First-principles data

Within r²SCAN, BaGa2GeS6 (P1) is found to have a maximum Pockels coefficient r_max of 4.88 pm/V, a maximum electro-optic figure of merit n³r of 58.6 pm/V and a largest electro-optic n³r normalised to the permittivity along the field of 4.53 pm/V. Within r²SCAN, 2H-GaP is found to have a maximum Pockels coefficient r_max of 1.89 pm/V, a maximum electro-optic figure of merit n³r of 54.9 pm/V and a largest electro-optic n³r normalised to the permittivity along the field of 4.74 pm/V. Within r2SCAN and r2SCAN+rVV10, Bi5AgS8 (F-43m, no. 216) is found to have a maximum Pockels coefficient r_max of 2.93 pm/V, a maximum electro-optic figure of merit n³r of 85.5 pm/V, a largest electro-optic n³r normalised to the permittivity along the field of 3.37 pm/V and a n of 3.079. Within r²SCAN, Ta6Sr3Si4O26 (P-62m, no. 189) is found to have a maximum Pockels coefficient r_max of 0.21 pm/V, a maximum electro-optic figure of merit n³r of 1.42 pm/V and a largest electro-optic n³r normalised to the permittivity along the field of 0.05 pm/V. Within r²SCAN, Zn4MgO5 (P3m1, no. 156) is found to have a maximum Pockels coefficient r_max of 3.96 pm/V, a maximum electro-optic figure of merit n³r of 30.7 pm/V and a largest electro-optic n³r normalised to the permittivity along the field of 3.55 pm/V. Within r²SCAN, V2Zn4O9 (P21, no. 4) is found to have a maximum Pockels coefficient r_max of 2.06 pm/V, a maximum electro-optic figure of merit n³r of 17.8 pm/V and a largest electro-optic n³r normalised to the permittivity along the field of 1.30 pm/V. Within r²SCAN, SrCa2WO6 (R3) is found to have a maximum Pockels coefficient r_max of 5.37 pm/V, a maximum electro-optic figure of merit n³r of 38.3 pm/V and a largest electro-optic n³r normalised to the permittivity along the field of 2.41 pm/V. Within r²SCAN, Zr3Sc4O12 (P1, no. 1) is found to have a maximum Pockels coefficient r_max of 0.53 pm/V, a maximum electro-optic figure of merit n³r of 5.25 pm/V and a largest electro-optic n³r normalised to the permittivity along the field of 0.21 pm/V.